formula	functional	unit cell volume [Å³]	number of formula units Z
rutile ZnF₂	DFT (PBE)	73.01	2